formula & symmetry & method & cell volume V (hexagonal axes, Z = 6) [Å³] \\
\hline
ZnLaAsO & R$\bar{3}$m, No. 166 & HSE06 hybrid DFT & 468.8 \\